First-principles data

Compound, System, Functional, Remark, Energy of an interstitial in bulk Si relative to the main interface site [eV], Energy of an interstitial at the interface relative to the main interface site [eV], "ΔE vs. main interface site (Si site, atomic layer 1 of Si) [eV]", Energy of an interstitial in bulk NiSi2 relative to the main interface site [eV]
F as an interstitial at the interface of NiSi2(110) on Si(110), 1.59×10¹⁴ per cm², hybrid DFT (HSE06), another sort of site lies lower; a lone dopant may differ; an idealized interface; the same calculation in r2SCAN failed its lab check, 0.89, 0.00, -0.29, 1.99